Formula, Space group, Functional, S_vib at 50 K [J/(mol K)], S_vib at 100 K [J/(mol K)], S_vib at 200 K [J/(mol K)], S_vib at 298 K [J/(mol K)], S_vib at 600 K [J/(mol K)], S_vib at 1000 K [J/(mol K)]
NaAu(SO4)2, P21/c, r2SCAN, 32, 84, 172, 242, 404, 542
LaHfSbO6, P-31c, r2SCAN, 17.1, 54.0, 126.9, 189.0, 324.9, 433.8